DFT results

## 2H-SnS2 in P-3m1
LDA results
unit-cell volume: 65.17 Å³
number of atoms in the cell: 3
volume per atom: 21.72 Å³

## Cd₂Ge₂AsP₃ in No. 5
r2SCAN results
unit-cell volume: 369.9 Å³
number of atoms in the cell: 16

## A15 V₃Al
r2SCAN results
unit-cell volume (8 atoms): 109.4 Å³
volume per atom: 13.68 Å³

## Sc2SnN3 in Immm
r2SCAN results
unit-cell volume (12 atoms): 147.3 Å³

## NbW₃CN₃ in No. 156
PBEsol results
unit-cell volume (8 atoms): 82.55 Å³

## LiIn₂ in No. 164
PBE+D3(BJ) results
unit-cell volume: 65.80 Å³
number of atoms in the cell: 3

## RuIr in P3m1
PBEsol results
unit-cell volume: 82.20 Å³
number of atoms in the cell: 6

## KRu₃O₆ in No. 2
r2SCAN results
unit-cell volume: 289.0 Å³
number of atoms in the cell: 20

## NiSn₂ in No. 164
r2SCAN results
unit-cell volume (Z = 1): 60.81 Å³

## Y7GeW8O32 in P1
r2SCAN+U results
unit-cell volume: 606.2 Å³
number of atoms in the cell: 48
volume per atom: 12.63 Å³

## ScAlN₂ in No. 122
r2SCAN+rVV10 results
unit-cell volume: 196.1 Å³
number of atoms in the cell: 16

## L12 TiPd₃
MACE-MPA-0 (machine-learned potential) results
unit-cell volume: 60.51 Å³
number of atoms in the cell: 4

## AlBC in No. 187
PBE results
unit-cell volume: 29.31 Å³
number of formula units Z: 1
volume per atom: 9.769 Å³

## SrLaPt₂Ge₆ in No. 38
HISS results
unit-cell volume (Z = 2): 401.6 Å³

## Nb5MoN6 in P-6m2
r2SCAN results
unit-cell volume: 128.8 Å³
number of formula units Z: 1
volume per atom: 10.74 Å³

## CeRhSiH in No. 129
r2SCAN results
unit-cell volume (8 atoms): 128.1 Å³